Calculated properties

Q: What does r2SCAN give for Ag2ZnAlF7 (Imma) (remark: has imaginary modes)?
A: The most negative phonon frequency is -25 cm⁻¹, the highest phonon frequency ω_max is 681 cm⁻¹ and the highest zone-centre LO frequency is 681 cm⁻¹.